| compound | method | remark | p-type Schottky barrier [eV] |
|---|---|---|---|
| TiSe2–single-layer BiOI interface | r2SCAN+rVV10 with HSE06 band edges | this method failed a lab check: a barrier's change between two contacts, against spectra | 1.422 |
| crystalline Pt3Nb on top of a-ZrO2, interfacial oxygen 2 nm⁻² | r2SCAN with HSE06 band edges | a learned potential made the glass; doubtful | 3.011 |